Simulation summary

Within r2SCAN+rVV10, TaS3 (space group P21/m) (at 600 K) is found to have a κ$_{L}$ along a of 1.5 W/(m K), a LTC along the b-axis of 5.8 W/(m K) and a LTC along the c-axis of 1.5 W/(m K).
NbPt$_{3}$ (space group Pmmn) (at 300 K) was studied in r2SCAN meta-GGA (remark: metallic, and in good metals electrons carry most of the heat; the lattice part leaves out scattering by electrons, so may be too high), where its κ$_{L}$ along a equals 4.8 W/(m K), its LTC along the b-axis equals 5.4 W/(m K) and its LTC along the c-axis equals 4.2 W/(m K).
Within r2SCAN meta-GGA, Ba4GaTaO8 (space group Cmmm) (at 600 K) is found to have a lattice contribution to the thermal conductivity of 2.3 W/(m K), an isotopically pure lattice thermal conductivity of 2.3 W/(m K), a κ$_{L}$ at 100 nm grain size of 2.0 W/(m K), a lattice thermal diffusivity α$_{L}$ of 0.93 mm²/s, an isochoric heat capacity Cv of 2.52 MJ/(m³ K) and a heat-capacity-weighted anharmonic linewidth-to-frequency ratio in percent of 5.6.
Within r2SCAN meta-GGA, K3Ca2RuO6 (space group C2/m) (at 600 K) is found to have a lattice contribution to the thermal conductivity of 2.7 W/(m K), an isotopically pure lattice thermal conductivity of 2.7 W/(m K), a κ$_{L}$ at 100 nm grain size of 2.3 W/(m K), a lattice thermal diffusivity α$_{L}$ of 1.0 mm²/s, an isochoric heat capacity Cv of 2.70 MJ/(m³ K) and a heat-capacity-weighted anharmonic linewidth-to-frequency ratio in percent of 4.1.
Within r2SCAN+U, NiSnTeO6 (space group P-31c) (at 300 K) is found to have a κ$_{L}$ along a of 24 W/(m K), a LTC along the b-axis of 24 W/(m K) and a LTC along the c-axis of 25 W/(m K).
Within r2SCAN meta-GGA, ZrPO4 (space group Cm) (at 300 K) is found to have a lattice contribution to the thermal conductivity of 5.8 W/(m K), an isotopically pure lattice thermal conductivity of 5.9 W/(m K), a κ$_{L}$ at 100 nm grain size of 4.0 W/(m K), a lattice thermal diffusivity α$_{L}$ of 2.8 mm²/s, an isochoric heat capacity Cv of 2.06 MJ/(m³ K) and a heat-capacity-weighted anharmonic linewidth-to-frequency ratio in percent of 2.0.
Al(IO$_{3}$)$_{3}$ (space group P6$_{3}$) (at 600 K) was studied in r2SCAN meta-GGA, where its κ$_{L}$ along a equals 1.4 W/(m K), its LTC along the b-axis equals 1.4 W/(m K) and its LTC along the c-axis equals 1.3 W/(m K).
Mg2HfO4 (space group C2/m) (at 300 K) was studied in r2SCAN meta-GGA, where its lattice contribution to the thermal conductivity equals 13 W/(m K), its isotopically pure lattice thermal conductivity equals 14 W/(m K), its κ$_{L}$ at 100 nm grain size equals 6.6 W/(m K), its lattice thermal diffusivity α$_{L}$ equals 5.6 mm²/s, its isochoric heat capacity Cv equals 2.42 MJ/(m³ K) and its heat-capacity-weighted anharmonic linewidth-to-frequency ratio in percent equals 1.9.
Within r2SCAN meta-GGA, CuRhAsO$_{6}$ (space group P$\bar{3}$1c) (at 600 K) is found to have a lattice contribution to the thermal conductivity of 3.9 W/(m K), an isotopically pure lattice thermal conductivity of 3.9 W/(m K), a κ$_{L}$ at 100 nm grain size of 3.5 W/(m K), a lattice thermal diffusivity α$_{L}$ of 1.0 mm²/s, an isochoric heat capacity Cv of 3.80 MJ/(m³ K) and a heat-capacity-weighted anharmonic linewidth-to-frequency ratio in percent of 4.4.
BaMn(PO4)2 (space group P-3) (at 600 K) was studied in r2SCAN+U, where its lattice contribution to the thermal conductivity equals 2.4 W/(m K), its isotopically pure lattice thermal conductivity equals 2.4 W/(m K), its κ$_{L}$ at 100 nm grain size equals 2.1 W/(m K), its lattice thermal diffusivity α$_{L}$ equals 0.84 mm²/s, its isochoric heat capacity Cv equals 2.83 MJ/(m³ K) and its heat-capacity-weighted anharmonic linewidth-to-frequency ratio in percent equals 4.2.
CaCuO$_{2}$ (space group P4/mmm) (at 300 K) was studied in r2SCAN meta-GGA, where its κ$_{L}$ along a equals 12 W/(m K), its LTC along the b-axis equals 12 W/(m K) and its LTC along the c-axis equals 7.8 W/(m K).
Nb$_{2}$NiSe$_{2}$S$_{4}$ (space group C2/m) (at 600 K) was studied in r2SCAN+rVV10, where its κ$_{L}$ along a equals 1.2 W/(m K), its LTC along the b-axis equals 15 W/(m K) and its LTC along the c-axis equals 5.0 W/(m K).
Within r2SCAN meta-GGA, chalcopyrite BeSiN$_{2}$ (space group I$\bar{4}$2d) (at 300 K) is found to have a κ$_{L}$ along a of 170 W/(m K), a LTC along the b-axis of 170 W/(m K) and a LTC along the c-axis of 200 W/(m K).
Within r2SCAN+rVV10, BaDy2S4 (space group Pnma) (at 600 K) is found to have a lattice contribution to the thermal conductivity of 1.8 W/(m K), an isotopically pure lattice thermal conductivity of 1.8 W/(m K), a κ$_{L}$ at 100 nm grain size of 1.4 W/(m K), a lattice thermal diffusivity α$_{L}$ of 1.1 mm²/s, an isochoric heat capacity Cv of 1.60 MJ/(m³ K) and a heat-capacity-weighted anharmonic linewidth-to-frequency ratio in percent of 3.8.
Within r2SCAN+rVV10, Bi$_{2}$In$_{2}$Te$_{5}$ (space group P$\bar{3}$m1) (at 300 K) is found to have a lattice contribution to the thermal conductivity of 0.56 W/(m K), an isotopically pure lattice thermal conductivity of 0.56 W/(m K), a κ$_{L}$ at 100 nm grain size of 0.52 W/(m K), a lattice thermal diffusivity α$_{L}$ of 0.44 mm²/s, an isochoric heat capacity Cv of 1.26 MJ/(m³ K) and a heat-capacity-weighted anharmonic linewidth-to-frequency ratio in percent of 3.8.
SrSnTeO$_{6}$ (space group P312) (at 600 K) was studied in r2SCAN meta-GGA, where its lattice contribution to the thermal conductivity equals 4.0 W/(m K), its isotopically pure lattice thermal conductivity equals 4.0 W/(m K), its κ$_{L}$ at 100 nm grain size equals 3.1 W/(m K), its lattice thermal diffusivity α$_{L}$ equals 1.5 mm²/s, its isochoric heat capacity Cv equals 2.61 MJ/(m³ K) and its heat-capacity-weighted anharmonic linewidth-to-frequency ratio in percent equals 2.4.
CrZrO$_{4}$ (space group P2/c) (at 300 K) was studied in r2SCAN+U, where its lattice contribution to the thermal conductivity equals 9.5 W/(m K), its isotopically pure lattice thermal conductivity equals 9.6 W/(m K), its κ$_{L}$ at 100 nm grain size equals 6.6 W/(m K), its lattice thermal diffusivity α$_{L}$ equals 3.2 mm²/s, its isochoric heat capacity Cv equals 2.97 MJ/(m³ K) and its heat-capacity-weighted anharmonic linewidth-to-frequency ratio in percent equals 1.9.
Within r2SCAN meta-GGA, Zn$_{4}$MnS$_{5}$ (space group P3m1) (at 600 K) is found to have a lattice contribution to the thermal conductivity of 7.8 W/(m K), an isotopically pure lattice thermal conductivity of 7.9 W/(m K), a κ$_{L}$ at 100 nm grain size of 4.0 W/(m K), a lattice thermal diffusivity α$_{L}$ of 3.8 mm²/s, an isochoric heat capacity Cv of 2.02 MJ/(m³ K) and a heat-capacity-weighted anharmonic linewidth-to-frequency ratio in percent of 4.3.
In$_{2}$AlMoO$_{6}$ (space group R3) (at 600 K) was studied in r2SCAN+U, where its lattice contribution to the thermal conductivity equals 5.2 W/(m K), its isotopically pure lattice thermal conductivity equals 5.3 W/(m K), its κ$_{L}$ at 100 nm grain size equals 3.6 W/(m K), its lattice thermal diffusivity α$_{L}$ equals 1.6 mm²/s, its isochoric heat capacity Cv equals 3.38 MJ/(m³ K) and its heat-capacity-weighted anharmonic linewidth-to-frequency ratio in percent equals 3.5.
Within r2SCAN meta-GGA, CsSi(P2O7)F (space group P21) (at 600 K) is found to have a κ$_{L}$ along a of 2.3 W/(m K), a LTC along the b-axis of 1.1 W/(m K) and a LTC along the c-axis of 0.55 W/(m K).
Within r2SCAN meta-GGA, hexagonal WSi$_{2}$ (space group P6$_{2}$22) (at 600 K) is found to have a lattice contribution to the thermal conductivity of 6.9 W/(m K), an isotopically pure lattice thermal conductivity of 7.0 W/(m K), a κ$_{L}$ at 100 nm grain size of 5.0 W/(m K), a lattice thermal diffusivity α$_{L}$ of 2.3 mm²/s, an isochoric heat capacity Cv of 2.98 MJ/(m³ K) and a heat-capacity-weighted anharmonic linewidth-to-frequency ratio in percent of 1.6.
Within r2SCAN+rVV10, TaSb$_{3}$S$_{8}$ (space group R$\bar{3}$m) (at 300 K) (remark: metallic, and in good metals electrons carry most of the heat; the lattice part leaves out scattering by electrons, so may be too high) is found to have a κ$_{L}$ along a of 4.8 W/(m K), a LTC along the b-axis of 4.8 W/(m K) and a LTC along the c-axis of 1.0 W/(m K).
Zn$_{2}$PN$_{3}$ (space group Cmc2$_{1}$) (at 300 K) was studied in r2SCAN meta-GGA, where its κ$_{L}$ along a equals 30 W/(m K), its LTC along the b-axis equals 27 W/(m K) and its LTC along the c-axis equals 34 W/(m K).
TlLuSe$_{2}$ (space group R$\bar{3}$m) (at 600 K) was studied in r2SCAN+rVV10, where its κ$_{L}$ along a equals 0.79 W/(m K), its LTC along the b-axis equals 0.79 W/(m K) and its LTC along the c-axis equals 0.58 W/(m K).